Computed values

With DFT-r2SCAN, we obtain for tetragonal B2 Ru5 Y2 Zn1 [P4/mbm] a wavelength (dip in reflectance) of 440 nm and a reflectance (dip in reflectance) of 41 %.
With DFT-r2SCAN, we obtain for hexagonal Al1 H2 Os1 Th1 [P63/mmc] a shear modulus of 46 GPa and a Young's modulus of 123 GPa.
Calculations on Zr4SnC2S [P-6m2] with DFT-r2SCAN yield a resistivity times mean free path along worst axis of 44.2 ×10⁻¹⁶ Ω m².
Calculations on Cs3Fe2Cl8 [C2/m] with r2SCAN+U+rVV10 yield a field gradient Vzz (Fe) of 10.1 ×10²¹ V/m² and a field gradient's asymmetry (Fe) of 0.06.